First-principles data

α-Li2O, (110) in-plane biaxial strain of +1.6% / r2SCAN-L / computed band gap Eg: 5.3 eV [measured: unstrained Li2O (Fm-3m): band gap 8.0 eV (single crystal)]
Sr2Fe2OSe2F2 in I4/mmm / HSE (remark: doubtful) / computed band gap Eg: 1.5 eV
Sc-Mg-Au compound ScMg2Au in Cmcm / r²SCAN / computed band gap Eg: 0.0 eV
YAsTe in Pnma / HSE06 with spin-orbit coupling / computed band gap Eg: 0.5 eV